DFT results

| Compound | Symmetry | Theory | Remark | Energy above hull [meV/atom] | Density [g/cm³] |
|---|---|---|---|---|---|
| NdAsO4 | I41/a | DFT-r2SCAN | 4f levels left out | 0.0 | 6.16 |